1. In2AgAsS2 (I-4m2), Ag-site Gd: HSE06 (remark: further charges may be stable; 4f levels left out) ε(+1/+2) − E_v 0.76 eV, E_c − ε(+1/+2) 0.04 eV, ε(0/+1) − E_v 0.80 eV, E_c − ε(0/+1) 0.00 eV
2. wurtzite ZnO, O-site N: r2SCAN ε(-1/0) − E_v 0.65 eV; vs measured: ZnO (P63mc): defect level above the valence band 1.46 eV (for N, deep acceptor, (0/-1) transition, N on O site, photoluminescence)
3. In2CaS4 (Cccm), interstitial S: r2SCAN with HSE06 band edges (remark: further charges may be stable) ε(0/+2) − E_v 0.93 eV, E_c − ε(0/+2) 2.18 eV, ε(-2/0) − E_v 1.82 eV, E_c − ε(-2/0) 1.29 eV
4. amorphous AlN, Al-site As, mean across sites: HSE06 (remark: this method failed its lab check in oxides; a learned potential made the glass) ε(+1/+2) − E_v 1.68 eV, E_c − ε(+1/+2) 1.84 eV, ε(0/+1) − E_v 1.28 eV, E_c − ε(0/+1) 2.24 eV, ε(-1/0) − E_v 3.37 eV, E_c − ε(-1/0) 0.14 eV
5. NbKS2 (P63/mmc), S-site As: r2SCAN with HSE06 band edges ε(-1/0) − E_v 0.06 eV, E_c − ε(-1/0) 1.23 eV
6. A-type La2O3, defect pair of La-site Ge and an O vacancy: PBE0 ε(+1/+3) − E_v 3.25 eV, ε(-1/+1) − E_v 4.48 eV, ε(-3/-1) − E_v 4.69 eV
7. ordered CdSe0.2S0.8 (R3m), Se-site N: r2SCAN+rVV10 with HSE06 band edges (remark: further charges may be stable) ε(-1/0) − E_v 0.56 eV, E_c − ε(-1/0) 1.16 eV
8. BaMg(CO3)2 (R-3), Mg vacancy: r2SCAN with HSE06 band edges ε(-2/-1) − E_v 1.95 eV, E_c − ε(-2/-1) 4.30 eV
9. Ge7Si25 (P1), Ge-site P, Wyckoff position 1a (0.87, 0.37, 0.75): r2SCAN with HSE06 band edges ε(0/+1) − E_v 1.04 eV, E_c − ε(0/+1) 0.03 eV
10. zinc-blende InP, defect pair of P-site C and a P-on-In antisite defect: HSE06 ε(0/+1) − E_v 1.29 eV, E_c − ε(0/+1) 0.06 eV, ε(-1/0) − E_v 1.31 eV, E_c − ε(-1/0) 0.04 eV
11. Al6NaRb2F21 (C2), Na-site Nd: r2SCAN with HSE06 band edges (remark: further charges may be stable; By its imaginary polar vibration the perfect crystal would distort at 0 K, and these numbers are for the undistorted form; 4f levels left out) ε(+1/+2) − E_v 7.79 eV, E_c − ε(+1/+2) 1.77 eV
12. wurtzite BeO (P63mc), Li on Be's site next to a vacancy of Be: HSE06 (remark: Li_Be–v_Be can rearrange into a lower defect) ε(-1/0) − E_v 1.56 eV, E_c − ε(-1/0) 8.01 eV, ε(-2/-1) − E_v 2.38 eV, E_c − ε(-2/-1) 7.19 eV, ε(-3/-2) − E_v 3.34 eV, E_c − ε(-3/-2) 6.24 eV
13. Al2Ca2O5 (Fmmm), H in an interstitial position: r2SCAN with HSE06 band edges ε(-1/+1) − E_v 2.92 eV, E_c − ε(-1/+1) 2.23 eV
14. 3C-SiC (F-43m), N in an interstitial position: r2SCAN with HSE06 band edges ε(+1/+2) − E_v 0.55 eV, E_c − ε(+1/+2) 1.68 eV
15. HfRbF5 (Cmce), interstitial Rb: r2SCAN with HSE06 band edges (remark: further charges may be stable) ε(0/+1) − E_v 7.39 eV, E_c − ε(0/+1) 1.72 eV
16. BeHgS2 (I-42d), Hg-on-S antisite defect: HSE06 ε(+1/+2) − E_v 2.02 eV, E_c − ε(+1/+2) 0.47 eV, ε(0/+1) − E_v 2.24 eV, E_c − ε(0/+1) 0.26 eV, ε(-1/0) − E_v 2.47 eV, E_c − ε(-1/0) 0.02 eV
17. amorphous GeO2, N in an interstitial position, mean across sites: HSE06 (remark: this method failed its lab check; a learned potential made the glass; often metastable) ε(-2/-1) − E_v 5.45 eV, E_c − ε(-2/-1) -0.22 eV
18. olivine-type SnMg2S4, Sn-site Sb: DD-RSH-CAM ε(0/+1) − E_v 2.57 eV, E_c − ε(0/+1) 1.31 eV, ε(-1/0) − E_v 2.73 eV, E_c − ε(-1/0) 1.16 eV
19. alpha-Al2O3 (R-3c), defect pair of O-site C and Cu in an interstitial position: PBE0 (remark: C_O–Cu_i(+5) can rearrange into a lower defect; C_O–Cu_i(+5) may not be converged; C_O–Cu_i(+4) may not be converged; the host may rearrange around C_O–Cu_i(+5); a level of C_O–Cu_i may be missing) ε(+4/+5) − E_v 1.53 eV
20. chalcopyrite MgSiP2, H in an interstitial position: HSE06 ε(-1/+1) − E_v 1.59 eV, E_c − ε(-1/+1) 0.41 eV
21. CsSbH2Cl8 (P-1), interstitial H: r2SCAN+rVV10 with HSE06 band edges ε(0/+1) − E_v 2.15 eV, E_c − ε(0/+1) 1.25 eV, ε(-1/0) − E_v 2.70 eV, E_c − ε(-1/0) 0.70 eV
22. MgCsH3 (R-3m), Mg-site Zn, 3b position, fractional coordinates 0, 0, 0.5: r2SCAN with HSE06 band edges ε(0/+2) − E_v 1.76 eV, E_c − ε(0/+2) 1.91 eV
23. BaBPO5 (P3221), B vacancy: r2SCAN with HSE06 band edges ε(0/+1) − E_v 1.43 eV, E_c − ε(0/+1) 6.10 eV, ε(-2/0) − E_v 2.38 eV, E_c − ε(-2/0) 5.15 eV, ε(-3/-2) − E_v 3.12 eV, E_c − ε(-3/-2) 4.41 eV
24. Zr2CaTeO8 (Cmmm), Te-site Sb: r2SCAN with HSE06 band edges (remark: further charges may be stable) ε(-1/0) − E_v 0.94 eV, E_c − ε(-1/0) 3.00 eV